Computed values

rVV10 run on tellurantimony (Sb2Te3) finished: conventional cell volume (hexagonal axes) = 512.0 Å³, number of atoms in the cell = 15
HISS run on YCuOTe (P4/nmm, #129) finished: conventional cell volume (8 atoms) = 149.3 Å³
SevenNet-0 (machine-learned potential) run on TiSnGe2O8 (Cmmm) finished: conventional cell volume = 256.1 Å³, number of atoms in the cell = 24
r2SCAN+U run on Pb2Bi2NiTi3O12 (P1, #1) finished: conventional cell volume = 264.4 Å³, number of atoms in the cell = 20
r2SCAN run on SiC (I-43d, #220) finished: conventional cell volume = 244.6 Å³, number of atoms in the cell = 24
PBE+D3 run on berndtite (SnS2) (P-3m1, #164) finished: conventional cell volume (3 atoms) = 69.98 Å³
optB88-vdW run on CuPSe (Pmn2_1, #31) finished: conventional cell volume = 111.8 Å³, number of formula units Z = 2
r2SCAN run on Pu2Rh3Si (R-3m, #166) finished: conventional cell volume (hexagonal axes) = 309.4 Å³, number of atoms in the cell = 18
optB88-vdW run on Li2ZnGeS2Se2 (C2, #5) finished: conventional cell volume (Z = 2) = 348.1 Å³, volume per atom = 21.75 Å³
r2SCAN run on alpha-BaCu2S2 finished: conventional cell volume = 385.2 Å³, number of atoms in the cell = 20
PBEsol run on NaAlSi (F-43m, #216) finished: conventional cell volume (Z = 4) = 243.5 Å³
PBE run on Sc2AlRuO6 (R3, #146) finished: conventional cell volume (hexagonal axes) = 322.3 Å³, number of atoms in the cell = 30
rigid-ion Morse (force field) run on tausonite (SrTiO3) finished: conventional cell volume = 60.36 Å³, number of formula units Z = 1
LDA run on MgSc2Pd3 (P4/mmm) finished: conventional cell volume (6 atoms) = 98.01 Å³, volume per atom = 16.33 Å³
r2SCAN run on Ti3MnPd12 (P4/mmm, #123) finished: conventional cell volume (Z = 1) = 236.8 Å³
optB86b-vdW run on Hf2CSb (P6_3/mmc, #194) finished: conventional cell volume = 137.8 Å³, number of atoms in the cell = 8, volume per atom = 17.22 Å³
PET-OMat-S+D3(BJ) (machine-learned potential) run on Hg7S5Se2 (R3m, #160) finished: conventional cell volume (hexagonal axes) = 1130 Å³, number of atoms in the cell = 42
MS2 run on RbSnAs (P3m1, #156) finished: conventional cell volume = 100.8 Å³, number of atoms in the cell = 3, volume per atom = 33.60 Å³
rVV10 run on HfPtSe3Te (Cm) finished: conventional cell volume = 616.3 Å³, number of formula units Z = 4, volume per atom = 25.68 Å³
GFN1-xTB (tight binding) run on AlB6N6As (Fmm2, #42) finished: conventional cell volume (Z = 4) = 640.6 Å³
r2SCAN+rVV10 run on C17H17ClIN3O (Cc) finished: conventional cell volume = 1773 Å³, number of atoms in the cell = 160, volume per atom = 11.08 Å³
PBEsol run on Co3Pd2Ni (Imma) (remark: doubtful: it relaxed to a cell whose proportions differ from the given one's by over 8%) finished: conventional cell volume = 287.5 Å³, number of atoms in the cell = 24, volume per atom = 11.98 Å³
r2SCAN run on SrMg2Ge (P4/nmm, #129) finished: conventional cell volume (80 atoms) = 2026 Å³
r2SCAN run on LiTi17Ta3C14O10 (P-3m1, #164) finished: conventional cell volume = 479.2 Å³, number of atoms in the cell = 45